Computed values

formula  space group  system  functional  remark  electron band mass [m_e]
Sc4In3N7  I4mm  -  DFT (r2SCAN)  -  0.31
CsCaScF6  Imma  -  DFT (r2SCAN)  -  3.90
SrPb4Se5  Immm  -  DFT-PBEsol  doubtful  0.29
Mg4Zn4Se7Te  P3m1  -  DFT (r2SCAN)  -  0.17
monoclinic gallium(III) sulfide  -  +2.25% [001]/[010] shear strain  hybrid DFT (HSE06)  -  0.28
SrNiPuO6  C2/c  -  r2SCAN+U  -  23.00
Sc2SSe2  Immm  -  DFT (r2SCAN)  -  0.46
RbTbGeBr6  P312  -  r2SCAN+rVV10  -  1.50
In3Ga4P6As  Cm  -  DFT-PBEsol  -  0.07
MnTi2GeO6  R3  -  r2SCAN+U  -  8.00
HgAl4Sb4S  R3m  -  WC  -  0.09
ErYO2(OH)2  Pm  -  DFT (r2SCAN)  -  0.49
Sr2Zn(BO3)2  C2/m  -  DFT (r2SCAN)  -  0.49
NaHgSbTe4  I-4  -  DFT (r2SCAN)  doubtful  1.94
chalcopyrite magnesium silicon phosphide  -  -3% uniaxial strain parallel to [110]  DFT (r2SCAN)  -  0.34
InBiS3  Cmc2_1  -  HSE06+D3(BJ)  -  0.34